Simulation summary

CuNi3MnGd [#160] / r²SCAN / conventional cell volume (hexagonal axes): 251.8 Å³ / number of atoms in the cell: 18 / volume per atom: 13.99 Å³
MoSiC2 [#156] / r²SCAN / unit cell volume (Z = 1): 46.48 Å³
orthorhombic tin monoselenide [#62] / r2SCAN+rVV10 / unit cell volume: 217.4 Å³ / number of atoms in the cell: 8
RaBaFe4O8 [P-4] / r2SCAN+U / unit cell volume (14 atoms): 247.7 Å³ / volume per atom: 17.69 Å³
TeSe2 [#12] / optB88-vdW / conventional cell volume: 172.3 Å³ / number of atoms in the cell: 6
ScZn2LiS4 [#156] / r2SCAN+rVV10 / unit cell volume: 297.6 Å³ / number of atoms in the cell: 16 / volume per atom: 18.60 Å³
TbNa3Cl6 [#163] / r²SCAN / cell volume: 509.8 Å³ / number of formula units Z: 2 / volume per atom: 25.49 Å³
Ta2Ti2Mo5 [Fmm2] / EAM (force field) / unit cell volume: 591.6 Å³ / number of formula units Z: 4
Tl3MnSn2Se6 [C2/m] / r2SCAN+rVV10 / unit cell volume: 626.9 Å³ / number of atoms in the cell: 24 / volume per atom: 26.12 Å³
SnOsSc2 [#225] / r²SCAN / unit cell volume (16 atoms): 301.6 Å³
Li4Ce3PaSe8 [R-3m] / r²SCAN / volume of the unit cell (hexagonal axes): 1205 Å³ / number of atoms in the cell: 48 / volume per atom: 25.11 Å³
CdGa2O4 (cadmium gallate) [#111] / PBEsol / unit cell volume: 98.06 Å³ / number of atoms in the cell: 7 / volume per atom: 14.01 Å³
Ga3FeSc4 [#123] / PBEsol / unit cell volume (8 atoms): 137.5 Å³ / volume per atom: 17.18 Å³
SnGe2 [#180] / PBEsol / unit cell volume: 190.5 Å³ / number of formula units Z: 3
B2 RhY [#221] / r²SCAN / cell volume: 39.86 Å³ / number of formula units Z: 1
Co4FeGe3 [#123] / HSEsol / conventional cell volume (8 atoms): 93.46 Å³
ZrHfCa2O6 [#123] / r²SCAN / cell volume: 137.5 Å³ / number of formula units Z: 1 / volume per atom: 13.75 Å³
Nb3Si [#221] / PET-OMat-S (machine-learned potential) / unit cell volume (4 atoms): 68.24 Å³ / volume per atom: 17.06 Å³
Sn2LaKO6 [#123] / PBE / cell volume: 138.6 Å³ / number of formula units Z: 1 / volume per atom: 13.86 Å³
PbO (lead(II) oxide) [#19] / r2SCAN+rVV10 / volume of the conventional unit cell (Z = 8): 301.6 Å³ / volume per atom: 18.85 Å³
NpCrNaO6 [#15] / r²SCAN / unit cell volume: 477.4 Å³ / number of formula units Z: 4
RuO2 (ruthenium(IV) oxide) [#136] / PBEsol / unit cell volume: 61.72 Å³ / number of formula units Z: 2
HfTiZr2N4 [#156] / LDA / volume of the unit cell: 87.10 Å³ / number of formula units Z: 1
CuLaAl [#129] / optB88-vdW / unit cell volume: 127.7 Å³ / number of atoms in the cell: 6 / volume per atom: 21.28 Å³